Computed values

1. RbHgPuTe<sub>3</sub> (space group P2<sub>1</sub>/m): r2SCAN+rVV10 sizes of spin moments (with spin-orbit coupling, Pu) 4.76 μB, net spin moment (with spin-orbit coupling) 4.86 μB per formula unit
2. Fe5Pt4 (space group I4/mmm): DFT (r2SCAN) sizes of spin moments (with spin-orbit coupling, Fe) 3.19 μB, sizes of spin moments (with spin-orbit coupling, Pt) 0.37 μB, net spin moment (with spin-orbit coupling) 16.88 μB per formula unit
3. UTe2I2 (space group No. 12): r2SCAN+rVV10 sizes of spin moments (with spin-orbit coupling, U) 2.04 μB
4. Na<sub>3</sub>SrNp<sub>2</sub>S<sub>6</sub> (space group C2/m): DFT (r2SCAN) sizes of spin moments (with spin-orbit coupling, Np) 3.14 μB, net spin moment (with spin-orbit coupling) 6.73 μB per formula unit
5. CrRh<sub>2</sub>Au (space group P4/mmm): DFT (r2SCAN) sizes of spin moments (with spin-orbit coupling, Cr) 2.57 μB
6. MoFeIr2 (space group I4/mmm): DFT (r2SCAN) sizes of spin moments (with spin-orbit coupling, Mo) 0.33 μB, sizes of spin moments (with spin-orbit coupling, Fe) 2.94 μB, net spin moment (with spin-orbit coupling) 2.62 μB per formula unit
7. Fr<sub>3</sub>NpF<sub>7</sub> (space group Cm): r2SCAN+U sizes of spin moments (with spin-orbit coupling, Np) 2.48 μB, net spin moment (with spin-orbit coupling) 2.87 μB per formula unit
8. Cs<sub>2</sub>LaPaS<sub>4</sub> (space group P2/m): r2SCAN+rVV10 sizes of spin moments (with spin-orbit coupling, Pa) 1.09 μB
9. V<sub>2</sub>RhIr (space group Cmmm): DFT (r2SCAN) sizes of spin moments (with spin-orbit coupling, V) 0.68 μB
10. Tl<sub>2</sub>PaPuSe<sub>4</sub> (space group P2/m): r2SCAN+rVV10 sizes of spin moments (with spin-orbit coupling, Pa) 1.06 μB, sizes of spin moments (with spin-orbit coupling, Pu) 4.85 μB
11. Pu3O8 (space group Cmcm): DFT (r2SCAN) sizes of spin moments (with spin-orbit coupling, O) 0.13 μB, net spin moment (with spin-orbit coupling) 7.62 μB per formula unit
12. Cs2Cu2US4 (space group C2/m): r2SCAN+rVV10 sizes of spin moments (with spin-orbit coupling, U) 1.79 μB
13. NbMnCoPt (space group Pmmm): DFT (r2SCAN) sizes of spin moments (with spin-orbit coupling, Nb) 0.73 μB, sizes of spin moments (with spin-orbit coupling, Mn) 3.14 μB, sizes of spin moments (with spin-orbit coupling, Co) 0.93 μB, net spin moment (with spin-orbit coupling) 2.90 μB per formula unit
14. Fe<sub>3</sub>Ir (space group P4/mmm): DFT (r2SCAN) sizes of spin moments (with spin-orbit coupling, Ir) 0.80 μB, net spin moment (with spin-orbit coupling) 9.53 μB per formula unit
15. NaPuO(AsO<sub>4</sub>) (space group C2/c): r2SCAN+U sizes of spin moments (with spin-orbit coupling, Pu) 3.29 μB, net spin moment (with spin-orbit coupling) 3.84 μB per formula unit
16. Rb<sub>3</sub>PaU<sub>2</sub>S<sub>6</sub> (space group C2/m): r2SCAN+rVV10 sizes of spin moments (with spin-orbit coupling, Pa) 1.00 μB, sizes of spin moments (with spin-orbit coupling, U) 2.40 μB
17. Mg<sub>2</sub>PtGaO<sub>6</sub> (space group R3): DFT (r2SCAN) sizes of spin moments (with spin-orbit coupling, Pt) 0.00 μB, net spin moment (with spin-orbit coupling) 0.00 μB per formula unit
18. BiCrS<sub>2</sub> (space group P2<sub>1</sub>/m): r2SCAN+rVV10 sizes of spin moments (with spin-orbit coupling, Cr) 2.68 μB
19. Fe2Pt3Au (space group P4/mmm): DFT (r2SCAN) sizes of spin moments (with spin-orbit coupling, Fe) 3.31 μB, net spin moment (with spin-orbit coupling) 7.33 μB per formula unit
20. CrIrO4 (space group Cmmm): r2SCAN+U sizes of spin moments (with spin-orbit coupling, Cr) 2.22 μB, sizes of spin moments (with spin-orbit coupling, Ir) 0.36 μB, net spin moment (with spin-orbit coupling) 1.77 μB per formula unit
21. YTaSn (space group P4/nmm): DFT (r2SCAN) sizes of spin moments (with spin-orbit coupling, Y) 0.20 μB, net spin moment (with spin-orbit coupling) 0.58 μB per formula unit
22. Na<sub>2</sub>LiUO<sub>4</sub> (space group I4/mmm): r2SCAN+U sizes of spin moments (with spin-orbit coupling, U) 0.78 μB